formula, space group, theory, result
intermetallic Al6W5Ru, #71, PET-OMat-S (machine-learned potential), unit cell volume 369.0 Å³; number of atoms in the cell 24
beta-SiC, -, LDA, unit cell volume 81.73 Å³; number of formula units Z 4
AlB2-type YB2, P6/mmm, r²SCAN, unit cell volume 36.42 Å³; number of formula units Z 1
cobalt nickel arsenide (CoNiAs2), #51, PET-OMat-S (machine-learned potential), unit cell volume (8 atoms) 112.4 Å³; volume per atom 14.06 Å³
TiV3CN3, #221, LDA, unit cell volume 68.75 Å³; number of atoms in the cell 8
CaSn2Se4F2, #12, r²SCAN, unit cell volume (18 atoms) 486.0 Å³
cobalt chloride (CoCl2), #164, rev-vdW-DF2, unit cell volume (3 atoms) 59.37 Å³
strontium magnesium rhodium oxide (Sr4MgRh3O12), #229, r²SCAN, unit cell volume 488.4 Å³; number of formula units Z 2
Sc2Ge, P63/mmc, HSE12+SOC, unit cell volume (6 atoms) 117.3 Å³; volume per atom 19.54 Å³
ordered Ga0.5Al0.5Sb, #156, GGA-PBE, unit cell volume (4 atoms) 120.1 Å³; volume per atom 30.02 Å³
ordered Hf0.75Zr0.25Se0.25Te1.75, #8, r2SCAN+D3(BJ), unit cell volume (24 atoms) 726.6 Å³
yttrium nickel carbide (YNiC2), #38, GGA-PBE, unit cell volume (8 atoms) 97.95 Å³; volume per atom 12.24 Å³
niobium nickel silicide (NbNi2Si2), #69, HSE, unit cell volume (Z = 4) 253.2 Å³
Fe2GeO5, #141, r²SCAN, unit cell volume (Z = 4) 384.3 Å³
intermetallic CaAu3Ga2, #65, vdW-DF3-opt2, unit cell volume (12 atoms) 233.8 Å³
Al7As5Sb2, R3m, HISS, "unit cell volume (hexagonal axes, 42 atoms) 1024 Å³"